Calculated properties

At the r²SCAN level, CuKO in I4/mmm (at T = 300 K) shows a frequency below which heat is carried in 100 nm grains (50%) of 55 cm-1 and a frequency below which heat is carried in 100 nm grains (90%) of 115 cm-1.